InAlP (43.75% In)/AlAs heterostructure (substrate: GaAs(001))
functional: HSE06 + SOC
valence band offset (In0.4375Al0.5625P relative to AlAs): -0.263 eV
calculated band gap E_g of In0.4375Al0.5625P: 2.177 eV
calculated band gap E_g of AlAs: 1.971 eV

Ce3S4 [I-43d]
functional: r²SCAN
nearest-neighbour Ce–S distance: 2.92 Å

Ge2N2O [Cmc21], nickel substituting for germanium
functional: HSE
(+/0) thermodynamic transition level above the valence band edge: 0.82 eV
(+/0) thermodynamic transition level below the conduction band edge: 3.62 eV
(0/-) thermodynamic transition level above the valence band edge: 1.33 eV
(0/-) thermodynamic transition level below the conduction band edge: 3.11 eV
(-/2-) thermodynamic transition level above the valence band edge: 3.30 eV
(-/2-) thermodynamic transition level below the conduction band edge: 1.13 eV

fergusonite lanthanum orthoniobate [C2/c]
functional: r²SCAN
low-frequency dielectric constant: 24
measured: static permittivity 19.3 (microwave dielectric ceramic)